Task: estimate the PET-OMat-S (machine-learned potential) result for Rb₂SrCaAs₂ in P4̄m2.
Answer: cell volume V 229.1 Å³, number of formula units Z 1 and volume per atom 38.18 Å³